First-principles data

Within HSE06+D3(BJ), Nb3S2 (space group I4/mmm) (remark: doubtful: this method may have relaxed the cell to another structure than the given one) is found to have a density of states N(E) averaged over approximately EF ± 0.2 eV of 0.342 states/eV per atom.
half-Heusler ScAuPb was studied in DFT-r2SCAN, where its ΔE(VB1–VB2) equals 0.00 eV.
Within r²SCAN+rVV10, SrCu2GeS4 (space group I-42m) is found to have a ΔEf of -0.91 eV per atom.
Within r²SCAN+rVV10, cubic Rb3SbS3 (space group P2_13) is found to have an average vibrational frequency of the rubidium atoms of 73 cm-1, an average vibrational frequency of the antimony atoms of 120 cm-1 and an average vibrational frequency of the sulfur atoms of 190 cm-1.
Within r²SCAN+rVV10, CsUSe3 (space group Pm-3m) is found to have a centroid of the occupied Se 4p PDOS (E_VBM = 0) of -2.07 eV.
Substitutional C on the Sb site in cubic YPtSb (space group F-43m) was studied in r²SCAN with HSE06 band edges, where its ε(-1/0) − Ev equals 0.01 eV and its Ec − ε(-1/0) equals 0.78 eV.
Within r²SCAN+SOC, electrons in tetragonal LiY(BH4)4 (space group P-42m) is found to have a maximum power factor divided by relaxation time at 300 K of 10 ×10¹⁰ W/(m K² s), a maximum power factor divided by relaxation time at 600 K of 20 ×10¹⁰ W/(m K² s) and a maximum power factor divided by relaxation time at 900 K of 28 ×10¹⁰ W/(m K² s).
Within r²SCAN+SOC, holes in trigonal TiSnGeO6 (space group P-31c) is found to have a S (900 K, doping 1e+18 cm⁻³) of 864 uV/K, a S (900 K, doping 1e+19 cm⁻³) of 665 uV/K, a S (900 K, doping 1e+20 cm⁻³) of 467 uV/K and a S (900 K, doping 1e+21 cm⁻³) of 274 uV/K.